ZnTe (F-43m), +2% [111] uniaxial strain | bond-order (force field) | energy relative to the unstrained cell: 2.287 meV/atom | uniaxial stress, positive in tension: 1.343 GPa
MgZnSe2 (R-3m), +2% biaxial strain in the (0001) plane, other dimensions held | GGA-PBE | energy relative to the unstrained cell: 7.336 meV/atom | mean in-plane stress, positive in tension: 2.908 GPa
R-phase FeBiO3, -1.5% (0001) biaxial strain | MACE-MPA-0 (machine-learned potential) | energy relative to the unstrained cell: 5.477 meV/atom | mean in-plane stress, positive in tension: -4.450 GPa
β-Sn (I41/amd), under biaxial strain of +2% in the (001) plane, other dimensions fixed | PET-MAD-S 1.6 (machine-learned potential) | energy relative to the unstrained cell: 7.669 meV/atom | mean in-plane stress, positive in tension: 2.113 GPa
BN (F-43m), +3.6% uniaxial strain along [001], other dimensions held | PET-OMat-S (machine-learned potential) | energy relative to the unstrained cell: 17.24 meV/atom | uniaxial stress, positive in tension: 25.95 GPa
ordered Mg0.5Zn0.5O (P3m1), +4.5% [0001] uniaxial strain | r²SCAN | energy relative to the unstrained cell: 9.943 meV/atom | uniaxial stress, positive in tension: 6.640 GPa
zinc-blende GaP (F-43m), +2.4% biaxial strain in the (001) plane | PBE+D3 | energy relative to the unstrained cell: 9.303 meV/atom | mean in-plane stress, positive in tension: 2.930 GPa
ordered Ge0.25Si0.75 (P-4m2), -2.4% (001) biaxial strain | MACE-MPA-0 (machine-learned potential) | energy relative to the unstrained cell: 9.294 meV/atom | mean in-plane stress, positive in tension: -2.993 GPa
LiKSe (P4/nmm), +0.75% (110) biaxial strain | AM05 | energy relative to the unstrained cell: 0.336 meV/atom | mean in-plane stress, positive in tension: 0.385 GPa
O3-NaCoO2 (R-3m), +0.5% biaxial strain in the (0001) plane | r²SCAN | energy relative to the unstrained cell: 0.527 meV/atom | mean in-plane stress, positive in tension: 1.978 GPa
SnSi5 (P21/m), +2% (001) biaxial strain | GGA-PBEsol | energy relative to the unstrained cell: 9.606 meV/atom | mean in-plane stress, positive in tension: 3.407 GPa
rock salt PbSe (Fm-3m), -0.8% (001) biaxial strain | TPSS | energy relative to the unstrained cell: 1.703 meV/atom | mean in-plane stress, positive in tension: -1.191 GPa
PtNi5 (Cmmm), -1% uniaxial strain along [001] | MEAM (force field) | energy relative to the unstrained cell: 0.443 meV/atom | uniaxial stress, positive in tension: -1.232 GPa
NiPdPtFe (Pmmm), -1.2% (010) biaxial strain | EAM (force field) | energy relative to the unstrained cell: 2.162 meV/atom | mean in-plane stress, positive in tension: -2.296 GPa
ordered Sc0.5Al0.5N (P-4m2), +0.75% (100) biaxial strain | PET-OMat-S (machine-learned potential) | energy relative to the unstrained cell: 1.422 meV/atom | mean in-plane stress, positive in tension: 2.383 GPa
Ge2SbGaTe5 (P3m1), +3% (0001) biaxial strain | rev-vdW-DF2 | energy relative to the unstrained cell: 9.154 meV/atom | mean in-plane stress, positive in tension: 1.751 GPa
KO3Br (R3m), under biaxial strain of +3.6% in the (0001) plane, other dimensions fixed | LDA | energy relative to the unstrained cell: 9.473 meV/atom | mean in-plane stress, positive in tension: 2.480 GPa
antifluorite Na2O, -2% [001] uniaxial strain | GGA-PBEsol | energy relative to the unstrained cell: 1.839 meV/atom | uniaxial stress, positive in tension: -2.049 GPa
ordered CdSe0.375Te0.625 (Pm), -3.6% strain along [010], no Poisson relaxation | MACE-MPA-0+D3(BJ) (machine-learned potential) | energy relative to the unstrained cell: 8.526 meV/atom | uniaxial stress, positive in tension: -2.365 GPa
WTi (Cmmm), -2% (001) biaxial strain | revPBE (remark: doubtful) | energy relative to the unstrained cell: 13.04 meV/atom
AlGaAsSb (R3m), -1% [0001] uniaxial strain | PET-OMat-S (machine-learned potential) | energy relative to the unstrained cell: 0.813 meV/atom | uniaxial stress, positive in tension: -0.998 GPa
2H-AlN, -2% (0001) biaxial strain | PET-MAD-S 1.6+D3(BJ) (machine-learned potential) | energy relative to the unstrained cell: 12.33 meV/atom | mean in-plane stress, positive in tension: -9.966 GPa
zinc-blende GaSb (F-43m), +2% biaxial strain in the (110) plane, other dimensions held | GGA-PBEsol | energy relative to the unstrained cell: 7.928 meV/atom | mean in-plane stress, positive in tension: 2.298 GPa
wurtzite CdS, +1% (0001) biaxial strain | PET-OMat-S (machine-learned potential) | energy relative to the unstrained cell: 1.450 meV/atom | mean in-plane stress, positive in tension: 0.877 GPa